molybdenum carbide (Mo2C) [Pbcn] by DFT (LDA) -> cell volume (12 atoms) 144.5 Å³
SnCs2Br2Cl2 [I4/mmm] by r2SCAN+rVV10 -> unit-cell volume 541.8 Å³, number of formula units Z 2
hcp Hf [P6_3/mmc] by DFT-r2SCAN -> unit cell volume 44.47 Å³, number of atoms in the cell 2
K2CdSnS4 [C2] by r2SCAN+D3(BJ) -> volume of the conventional unit cell 443.0 Å³, number of atoms in the cell 16
Ca6N2AsP [Pmn2_1] by DFT-PBEsol -> unit cell volume 412.0 Å³, number of atoms in the cell 20
niobium titanium oxide (NbTi3O8) [C222] by SevenNet-0 (machine-learned potential) -> unit cell volume 293.1 Å³, number of atoms in the cell 24
Zr2Si2AsTe [P4/nmm] by r2SCAN+rVV10 -> volume of the conventional unit cell (12 atoms) 242.4 Å³, volume per atom 20.20 Å³
KCN [Pmmn] by vdW-DF3-opt2 -> cell volume 131.2 Å³, number of atoms in the cell 6
Zn2Mg4GeO8 [I4/mmm] by DFT-PBEsol -> cell volume (30 atoms) 300.6 Å³, volume per atom 10.02 Å³
barium strontium niobium oxide (Ba3SrNb2O9) [P-3m1] by DFT-r2SCAN -> unit cell volume 238.9 Å³, number of atoms in the cell 15
Zn3Se2S [Cc] by DFT-HSE06 -> unit cell volume (Z = 4) 529.0 Å³
scandium tin oxide (Sc6Sn2O) [Fm-3m] by DFT (LDA) -> cell volume (36 atoms) 668.6 Å³
ScAsS [P3m1] by DFT-PBEsol -> unit cell volume 301.2 Å³, number of formula units Z 5, volume per atom 20.08 Å³
Ga2Fe3SiGe3 [Cmcm] by DFT-PBEsol -> unit-cell volume 472.0 Å³, number of atoms in the cell 36
perovskite SrHfS3 [Pnma] by r2SCANh -> conventional cell volume 455.4 Å³, number of formula units Z 4, volume per atom 22.77 Å³
copper mercury ruthenium selenide (Cu2HgRuSe4) [P2_1] by r2SCAN+rVV10 -> cell volume (80 atoms) 1538 Å³
Ba-Ga compound BaGa2 [I4_1/amd] by DFT-r2SCAN -> unit cell volume (Z = 4) 343.2 Å³
HfSi5N8 [R-3m] by DFT-PBEsol -> cell volume V (hexagonal axes) 384.8 Å³, number of formula units Z 3
K-La-Bi compound KLaBi [I4/mmm] by PET-OMAD-S (machine-learned potential) -> cell volume 478.3 Å³, number of formula units Z 4
Ti2Pt2Au2InAl [P-4m2] by rMS-RPBEl -> unit cell volume 132.3 Å³, number of formula units Z 1
Ta4Nb5W [Amm2] by DFT-HSE06 -> cell volume V 354.1 Å³, number of atoms in the cell 20
Sn4Se4I [I4/m] by r2SCAN+rVV10 -> unit-cell volume 539.8 Å³, number of formula units Z 2
C8H24Cl2CuN4O8 [P-1] by rVV10 -> unit-cell volume 404.0 Å³, number of atoms in the cell 47
L12 Cu3Pd [Pm-3m] by PBE+D3 -> unit cell volume 48.96 Å³, number of atoms in the cell 4
strontium lanthanum gallium oxide (SrLaGa3O7) [Cmm2] by DFT-r2SCAN -> volume of the unit cell 691.7 Å³, number of formula units Z 4, volume per atom 14.41 Å³
silver copper oxide (AgCuO) [Cmme] by DFT-PBEsol -> unit cell volume (12 atoms) 175.6 Å³
GeSiO3 [R-3] by DFT-PBEsol -> cell volume V (hexagonal axes) 369.8 Å³, number of atoms in the cell 30
hcp Al [P63/mmc] by DFT-PBE -> volume of the conventional unit cell 33.27 Å³, number of atoms in the cell 2, volume per atom 16.63 Å³
cubic TaN by DFT-r2SCAN -> unit cell volume (8 atoms) 84.96 Å³
BaCa3Ge8 [R32] by HISS -> conventional cell volume (hexagonal axes, 36 atoms) 884.9 Å³, volume per atom 24.58 Å³
scandium selenide (Sc5Se2) [C2/c] by DFT-r2SCAN -> cell volume 617.1 Å³, number of formula units Z 4
francium palladium bromide (Fr2PdBr4) [P4_2/mnm] by r2SCAN+rVV10 -> conventional cell volume 587.4 Å³, number of formula units Z 2